Simulation summary

We ran PBEsol, with the gap widened to HSE06's on 1T-platinum disulfide and found that its electronic dielectric constant with a scissor shift to the HSE06 band gap is 13.8 and its total (electronic + ionic) dielectric constant with the gap shifted to that of HSE06 is 14.9.

When MgS (F-43m) is calculated with PBEsol, with the gap widened to HSE06's, the electronic dielectric constant with a scissor shift to the HSE06 band gap is 3.7 and the total (electronic + ionic) dielectric constant with the gap shifted to that of HSE06 is 6.1.

When tetragonal Li2WS4 (P-42m, No. 111) is calculated with PBEsol, with the gap widened to HSE06's, the electronic dielectric constant with a scissor shift to the HSE06 band gap is 3.2 and the total (electronic + ionic) dielectric constant with the gap shifted to that of HSE06 is 4.0.

When chalcopyrite MgSnP2 is calculated with PBEsol, with the gap widened to HSE06's, the electronic dielectric constant with a scissor shift to the HSE06 band gap is 7.9 and the total (electronic + ionic) dielectric constant with the gap shifted to that of HSE06 is 10.5.